cubic Sc2O3 (110)/cubic Si (110) heterojunction; r²SCAN+rVV10 with HSE06 band edges; band offset VBM(Sc2O3) − VBM(Si) -3.78 eV; band offset CBM(Sc2O3) − CBM(Si) 0.786 eV